1. SrCa2Ag9 (space group R-3m, No. 166): DFT (r2SCAN) ρλ figure of merit along the worst transport axis 20.0 ×10⁻¹⁶ Ω m²
2. SrSn4Se4S (space group Immm): DFT (r2SCAN) formation energy -0.8 eV/atom
3. RbGaMo2O8 (space group P-3m1, No. 164): hybrid DFT (HSE06) computed Eg^dir 5.59 eV, computed fundamental gap including spin–orbit effects 5.54 eV
4. (130) TbNiGa4 surface (space group Cmcm, No. 63), treated as non-magnetic: DFT (r2SCAN) surface energy σ 1.2 J/m2
5. Y4Pd2Ga5 (space group P2/m, No. 10): DFT (r2SCAN) C_abs/V of a small sphere in water (400–700 nm) 20 μm²/μm³, C_abs/V of a small sphere in water (700–1350 nm) 4.8 μm²/μm³
6. BaCd2 (space group Imma, No. 74): DFT (r2SCAN) CIE 1976 lightness 82, a* value 0.00, CIELAB b* (+ yellow, − blue) 6, CIELAB chroma C* 6
7. gadolinium niobate (GdNbO4) (space group C2/c, No. 15), (010) face, 5.5 Å thick: DFT (PBEsol) average nearest-neighbor distance ⟨dNN⟩ 1.909 Å, film thickness (nucleus to nucleus) 4.643 Å, closest atom–atom distance 1.833 Å
8. Na5CuAs2 (space group P6_3/mmc, No. 194): DFT (r2SCAN) modulus of the arsenic nuclear quadrupole coupling e²Qq/h 1.09 MHz, position of the highest-frequency peak in the arsenic NQR spectrum 0.546 MHz
9. Co2Rh4Be3Al2 (space group I4mm, No. 107): DFT (r2SCAN) formation energy -0.7 eV/atom
10. Sc2AgGa3 (space group Pmm2, No. 25): DFT (r2SCAN) density of states at the Fermi energy 0.51 per eV per atom
11. MnAs2Se4 (space group C2/m, No. 12): r2SCAN+rVV10 V/N 24 Å³ per atom
12. CaTi(PO4)2 (space group C2/c, No. 15): DFT (r2SCAN) slope of Eg versus pressure 7.8 meV/GPa, computed volume deformation potential of the band gap aV -0.56 eV, computed rate of change of the minimum vertical gap with the natural logarithm of volume -0.40 eV, hydrostatic bulk modulus 72.5 GPa